Calculated properties

When Bi1 Co1 Ir1 O6 [#102] is calculated with r2SCAN+U, the mean vibrational frequency is 350 1/cm, the first-moment Debye temperature is 672 K, the widest gap in the phonon density of states is 67 1/cm, the ZPVE is 65.2 meV atom⁻¹ and the cV(298 K) is 0.311 kJ/(kg K).

We ran r2SCAN on Ge3 Si7 [#160] (+0.75% biaxial strain in the (0001) plane) and found that its calculated Eg (direct) is 1.305 eV.

We ran PET-OMat-S (machine-learned potential) on Ag1 Au2 In1 Sb1 [#156] and found that its c11 is 81.49 GPa, its c12 is 62.68 GPa, its c13 is 63.16 GPa, its c33 is 76.82 GPa and its c44 is 18.36 GPa.

We ran r2SCAN on Ag3 Al3 Ga1 [#176] and found that its Ag-4d N(EF) per eV per Ag atom is 0.074, its Ga-4s N(EF) per eV per Ga atom is 0.26, its Ga-4p N(EF) per eV per Ga atom is 0.25 and its Al-3p N(EF) per eV per Al atom is 0.24.